Simulation summary

Calculations on monoclinic HfO4V [P2/c, monoclinic] with r2SCANh yield a calculated electronic band gap of 2.0 eV.
With r2SCAN with HSE06 band edges, we obtain for a Mg(Cu) center in tetragonal CuLaOS [P4/nmm, tetragonal] (growth conditions most conducive to defect formation) (remark: further charges may be stable) a formation energy for E_F in the middle of the band gap of 1.93 eV.